Formula & Space group & System & Theory & Remark & Highest-frequency Γ mode without LO–TO splitting [cm^-1] \\
\hline
ordered Ga₀.₈Al₀.₂P₀.₈As₀.₂ & Imm2, #44 & -0.8% biaxial strain in the (010) plane & r2SCAN & without LO-TO splitting & 461 \\
ordered Si₀.₅Sn₀.₅ & P6₃mc, #186 & -1.5% biaxial strain in the (0001) plane, other dimensions held & PBEsol & without LO-TO splitting & 357 \\
MnCoPtNi & Pmmm, #47 & -0.75% biaxial strain in the (001) plane & MACE-MPA-0 (machine-learned potential) & without LO-TO splitting & 246 \\
TiAs₂O₆F₂ & P3̄m1, #164 & on the lattice of HfAs2O6F2 & r2SCAN+D3(BJ) & without LO-TO splitting & 966 \\
YAgPb & P63/mmc & - & PBEsol & without LO-TO splitting & 174 \\
CaMgGe & F4̄3m, #216 & - & PET-OMAD-S (machine-learned potential) & without LO-TO splitting & 220 \\
Sn₃NO₄F₃ & R3, #146 & - & PBEsol & without LO-TO splitting & 1329 \\
ScNiAl & P63/mmc & - & PBEsol & without LO-TO splitting & 355 \\
ordered Ge₁.₅Si₁.₅C₄ & R3m, #160 & - & MACE-MPA-0 (machine-learned potential) & without LO-TO splitting & 898 \\
tetradymite-type Hf₂PTe₂ & - & - & optB88-vdW & without LO-TO splitting & 335 \\
ordered CuBSe₁.₅S₀.₅ & C2, #5 & - & r2SCANh & without LO-TO splitting & 631 \\
C6H12MnN8O4 & P-1 & - & r2SCAN+rVV10 & without LO-TO splitting & 3295 \\